DFT results

When Mg2Ge2BiSb3 (No. 5) is calculated with PET-MAD-S 1.6 (machine-learned potential), the lowest optical phonon frequency at Γ (imaginary shown as negative) is 41.29 cm⁻¹.
We ran SevenNet-l3i5+D3(BJ) (machine-learned potential) on Xe (No. 194) (4.5 GPa) and found that its lowest optical phonon frequency at Γ (imaginary shown as negative) is 27.80 cm⁻¹.
When Bi2Cd6Ti15As (No. 69) is calculated with PET-MAD-S 1.6 (machine-learned potential), the lowest optical phonon frequency at Γ (imaginary shown as negative) is 61.20 cm⁻¹.
We ran r2SCAN+D3(BJ) on WVSe3Te (No. 156) and found that its lowest optical phonon frequency at Γ (imaginary shown as negative) is 22.54 cm⁻¹.
We ran PET-OMat-S (machine-learned potential) on CoMn7B4 (Amm2) and found that its lowest optical phonon frequency at Γ (imaginary shown as negative) is 170.9 cm⁻¹.
We ran MACE-MPA-0 (machine-learned potential) on Sc4PdNi2Cu (R-3m) (-0.5% biaxial strain in the (10-10) plane) and found that its lowest optical phonon frequency at Γ (imaginary shown as negative) is 70.99 cm⁻¹.
We ran HSE06 on hafnon (HfSiO4) (+1.5% [001] uniaxial strain) and found that its lowest optical phonon frequency at Γ (imaginary shown as negative) is 145.8 cm⁻¹.
We ran r2SCAN+D3(BJ) on In2Ga2Te5Se (No. 8) and found that its lowest optical phonon frequency at Γ (imaginary shown as negative) is 24.80 cm⁻¹.
When Ca2SeTe (No. 187) is calculated with PBEsol, the lowest optical phonon frequency at Γ (imaginary shown as negative) is 66.18 cm⁻¹, the average high-frequency dielectric constant is 4.824, the polarization-averaged long-wavelength refractive index is 2.196 and the birefringence (n_e − n_o) is 0.239.
We ran PET-OMat-S (machine-learned potential) on ZrWB4 (Immm) and found that its lowest optical phonon frequency at Γ (imaginary shown as negative) is 157.3 cm⁻¹.
We ran PET-OMat-S (machine-learned potential) on Zn3Hg2MgTe6 (No. 25) and found that its lowest optical phonon frequency at Γ (imaginary shown as negative) is 22.46 cm⁻¹.
We ran HSE03 on IrMo2Si3 (No. 123) (+1% equibiaxial strain in (110)) and found that its lowest optical phonon frequency at Γ (imaginary shown as negative) is 37.40 cm⁻¹.